DFT results

## TiAl2 [P63/mmc, No. 194]
GGA-PBEsol results
volume of the conventional unit cell (12 atoms): 188.2 Å³
volume per atom: 15.68 Å³

## TaAu3 [P-6m2]
HSE results
volume of the conventional unit cell: 70.68 Å³
number of atoms in the cell: 4
volume per atom: 17.67 Å³

## NbON [P21/c, No. 14]
HSE results
volume of the conventional unit cell (Z = 4): 154.7 Å³

## Cd4HgSe5 [I-4, No. 82]
GGA-PBEsol results
volume of the conventional unit cell: 565.3 Å³
number of formula units Z: 2
volume per atom: 28.27 Å³